First-principles data

PET-OMat-S (machine-learned potential) predicts that MgZrCo4 (space group F-43m) has a volume of the conventional unit cell (24 atoms) of 321.3 Å³.
DFT-PBEsol predicts that B2 MgAg (space group Pm-3m) has a volume of the conventional unit cell of 35.42 Å³ and a number of formula units Z of 1.
r²SCAN+rVV10 gives Y8PdGe3Te4 (space group R-3m) a volume of the conventional unit cell (hexagonal axes, Z = 3) of 1306 Å³ and a volume per atom of 27.20 Å³.
Stillinger-Weber (force field) predicts that HgZnS2 (space group P3m1) has a volume of the conventional unit cell of 89.25 Å³, a number of formula units Z of 1 and a volume per atom of 22.31 Å³.
DFT-r2SCAN predicts that KWSbO6 (space group Cmc2_1) has a volume of the conventional unit cell (Z = 4) of 504.0 Å³ and a volume per atom of 14.00 Å³.
r²SCAN+rVV10 predicts that Zn3HfPN5 (space group Cm) has a volume of the conventional unit cell of 1322 Å³ and a number of atoms in the cell of 120.
PET-OMAD-S+D3(BJ) (machine-learned potential) predicts that defect chalcopyrite HgAl2Se4 (space group I-4) has a volume of the conventional unit cell of 337.0 Å³ and a number of formula units Z of 2.
DFT-PBE predicts that Pr3Fe8B6 (space group Fmmm) has a volume of the conventional unit cell (Z = 4) of 819.4 Å³.
DFT-PBEsol predicts that ThAl2C (space group R-3m) (remark: doubtful: it relaxed to a cell whose proportions differ from the given one's by over 8%) has a volume of the conventional unit cell (hexagonal axes) of 667.5 Å³ and a number of formula units Z of 9.
DFT-PBEsol gives Sc4ZrN (space group C2/c) a volume of the conventional unit cell of 464.8 Å³, a number of atoms in the cell of 24 and a volume per atom of 19.37 Å³.
DFT-PBEsol gives TaAuAl (space group P4/nmm) a volume of the conventional unit cell of 100.7 Å³ and a number of atoms in the cell of 6.
PET-OMat-S (machine-learned potential) predicts that ZnTe (space group Cmcm) has a volume of the conventional unit cell (8 atoms) of 193.6 Å³.
DFT-r2SCAN gives Pd6Ag5Sn (space group P2/m) a volume of the conventional unit cell of 195.1 Å³, a number of formula units Z of 1 and a volume per atom of 16.26 Å³.
DFT-r2SCAN gives Ga(H2PO2)3 (space group R-3) a volume of the conventional unit cell (hexagonal axes, 96 atoms) of 1034 Å³.
PET-OMat-S (machine-learned potential) predicts that ordered Mg0.25Zn0.75O (space group P3m1) has a volume of the conventional unit cell (8 atoms) of 98.92 Å³.
DFT-r2SCAN predicts that CuF (space group I4/mmm) has a volume of the conventional unit cell (16 atoms) of 218.6 Å³.